DFT results

* orthorhombic BaSnHf2O6 in No. 25: r²SCAN volume of the conventional unit cell (10 atoms) 142.9 Å³, volume per atom 14.29 Å³
* rhombohedral LaBe2H7 in No. 166: r²SCAN volume of the conventional unit cell (hexagonal axes) 326.4 Å³, number of formula units Z 3, volume per atom 10.88 Å³
* tetragonal Ta5C4 in No. 87: r²SCAN volume of the conventional unit cell 217.8 Å³, number of atoms in the cell 18, volume per atom 12.10 Å³
* L12 Pt3Pb in Pm-3m: EAM (force field) volume of the conventional unit cell (4 atoms) 75.13 Å³, volume per atom 18.78 Å³
* tetragonal CdPbS2 in No. 123: PET-OMat-S (machine-learned potential) volume of the conventional unit cell 96.47 Å³, number of formula units Z 1
* orthorhombic SrO2 in No. 71: HISS volume of the conventional unit cell (6 atoms) 90.16 Å³
* orthorhombic VRuAgAu in No. 47: r²SCAN (remark: doubtful) volume of the conventional unit cell (Z = 1) 61.94 Å³, volume per atom 15.49 Å³
* monoclinic BiInTa2O8 in No. 13: r2SCAN+rVV10 volume of the conventional unit cell (Z = 2) 302.4 Å³
* triclinic Rb4Cr3Cl10 in No. 2: r2SCAN+U+rVV10 volume of the conventional unit cell (Z = 1) 463.2 Å³
* monoclinic LiHgCl3 in No. 12: PET-OMat-S+D3(BJ) (machine-learned potential) volume of the conventional unit cell 490.0 Å³, number of formula units Z 4
* trigonal Pb3Si5 in No. 156: PET-MAD-S 1.6 (machine-learned potential) volume of the conventional unit cell (8 atoms) 214.2 Å³
* hexagonal WPt3 in No. 194: PET-OMat-S (machine-learned potential) volume of the conventional unit cell 124.8 Å³, number of formula units Z 2
* cubic BiTe in No. 225: SCAN volume of the conventional unit cell 265.2 Å³, number of formula units Z 4
* orthorhombic B2SbP in No. 26: r²SCAN volume of the conventional unit cell 116.8 Å³, number of formula units Z 2
* CsCl-type TaRu: PET-OMat-S (machine-learned potential) volume of the conventional unit cell 31.89 Å³, number of formula units Z 1
* hexagonal YPtSi in No. 194: PBE volume of the conventional unit cell (Z = 2) 120.8 Å³, volume per atom 20.13 Å³
* KFe2O4(O2) in P-1: r2SCAN+U volume of the conventional unit cell 224.6 Å³, number of atoms in the cell 18
* Hf5ZrFe2 in Cm: SevenNet-0 (machine-learned potential) volume of the conventional unit cell 313.3 Å³, number of formula units Z 2
* tetragonal Pt2In3Ga in No. 132: r2SCAN+rVV10 volume of the conventional unit cell 246.0 Å³, number of formula units Z 2
* Cd2(OH)F3·H2O in P1: r2SCAN+rVV10 volume of the conventional unit cell 109.0 Å³, number of atoms in the cell 10
* orthorhombic Sc5Ge2Sb2 in No. 64: r2SCAN+rVV10 volume of the conventional unit cell (36 atoms) 783.4 Å³
* tetragonal BeInAlSe4 in No. 82: LDA volume of the conventional unit cell (14 atoms) 321.8 Å³
* monoclinic Mg3Pt6CoNi2 in No. 12: MACE-MPA-0 (machine-learned potential) volume of the conventional unit cell (24 atoms) 347.4 Å³
* ε-InSe: PBE+D3(BJ) volume of the conventional unit cell 233.6 Å³, number of formula units Z 4